DFT results

With DFT (r2SCAN), we obtain for the (110) surface of orthorhombic magnesium germanium nitride (remark: may be polar) a γ_surf of 2.10 J/m^2.
Calculations on the (100) surface of TaNb2Ge2 (P4/mbm) (3.4 Å film) with DFT (r2SCAN) yield a γ_surf of 2.42 J/m^2.
With DFT (r2SCAN), we obtain for the (101̄0) surface of K₂HF (#166) (slab thickness = 6.7 Å) a γ_surf of 0.48 J/m^2.
Calculations on the (101̄1) surface of CrTiAs (#189) with DFT (r2SCAN) yield a γ_surf of 1.59 J/m^2.
Calculations on the (001) surface of DyPtAu (I4mm) with DFT (r2SCAN) yield a γ_surf of 1.26 J/m^2.
Calculations on the (101̄0) surface of bismuth manganese trioxide (#185) with r2SCAN+rVV10 yield a γ_surf of 0.34 J/m^2.
With r2SCAN+rVV10, we obtain for the (001) surface of NaBr·2H2O (P21/c) (ending in H over H, O, H (out of BrHO), H, BrO (out of BrHO) and Na) a γ_surf of 0.36 J/m^2.
Calculations on the (100) surface of Nb2VSe8S (P21/m) with r2SCAN+rVV10 yield a γ_surf of 0.32 J/m^2.
Calculations on the (112̄0) surface of Pb₃LiSiSe₄I₃ (#173) with DFT (r2SCAN) yield a γ_surf of 0.19 J/m^2.
Calculations on the (111) surface of half-Heusler TiPtSn (F-43m) with r2SCAN+rVV10 yield a γ_surf of 1.87 J/m^2.
Calculations on the (100) surface of Pd₃Sr₂P₃ (#71) (terminated by Pd3Sr2P3 over Pd3Sr2P3) with DFT (r2SCAN) yield a γ_surf of 1.13 J/m^2.
Calculations on the (101) surface of LiSi₂B (#137) (terminated by Li over 2 Si) with DFT (r2SCAN) yield a γ_surf of 1.54 J/m^2.
Calculations on the (011̄2) surface of Al₂Ca₅ (#166) with DFT (r2SCAN) yield a γ_surf of 0.61 J/m^2.
With DFT (r2SCAN), we obtain for the (010) surface of distrontium cerium oxide (#55) a γ_surf of 0.97 J/m^2.
Calculations on the (100) surface of Pd₆ZrNa (#123) with DFT (r2SCAN) yield a γ_surf of 1.22 J/m^2.
Calculations on the (100) surface of Rb2AgCl3 (Pnma) (ending in Rb over Cl) with r2SCAN+rVV10 yield a γ_surf of 0.36 J/m^2.
With DFT (r2SCAN), we obtain for the (101̄1) surface of Al₅Mo (#182) a γ_surf of 1.60 J/m^2.
Calculations on the (012) surface of NbTaZr₂Pb₂Tl₂O₁₂ (#6) with DFT (r2SCAN) yield a γ_surf of 0.90 J/m^2.
With r2SCAN+rVV10, we obtain for the (100) surface of K2CuVS4 (Fddd) (6.7 Å film) (remark: doubtful: it includes the strain energy of another functional's geometry) a γ_surf of 1.03 J/m^2.
Calculations on the (10-10) surface of Co2Pd (P-3m1) with DFT (r2SCAN) yield a γ_surf of 1.83 J/m^2.
With DFT (r2SCAN), we obtain for the (101) surface of orthorhombic MnCoSi (Pnma) a γ_surf of 1.88 J/m^2.
Calculations on the (001) surface of ordered CdTe₀.₅Se₀.₅ (#122) (terminated by half a layer of Cd over TeSe) with r2SCAN+rVV10 yield a γ_surf of 0.50 J/m^2.
Calculations on the (001) surface of In₂IrLa (#63) (slab thickness = 4.1 Å) with hybrid DFT (HSE06) (remark: doubtful: it includes the strain energy of another functional's geometry) yield a γ_surf of 1.22 J/m^2.
Calculations on the (110) surface of lanthanum pyrosilicate (#12) with DFT (r2SCAN) yield a γ_surf of 0.98 J/m^2.